First-principles data

ScFe2B6 (Immm, no. 71) by r2SCAN meta-GGA => cell volume 152.3 Å³, number of formula units Z 2, volume per atom 8.460 Å³
ZrNiCuAl (P-3m1) by PET-OMat-S (machine-learned potential) => cell volume 120.6 Å³, number of formula units Z 2
ZrMnCoGe (F-43m, no. 216) by DFT (PBEsol) => cell volume 212.3 Å³, number of atoms in the cell 16
VPb2Br6 (C2/m, no. 12) by rVV10 => cell volume (18 atoms) 541.4 Å³, volume per atom 30.08 Å³
SrCuCl4 (I4/mcm, no. 140) by PET-OMat-S+D3(BJ) (machine-learned potential) (remark: not the ground state) => cell volume (Z = 4) 586.8 Å³
Y11Al23Ge2N36 (P1, no. 1) by r2SCANh => cell volume (72 atoms) 889.2 Å³
Zn(NO3)2·2H2O (P21/c, no. 14) by r2SCAN+D4 => cell volume (30 atoms) 281.7 Å³
Y3TaO7 (Cmcm, no. 63) by MACE-MPA-0 (machine-learned potential) => cell volume 596.5 Å³, number of formula units Z 4, volume per atom 13.56 Å³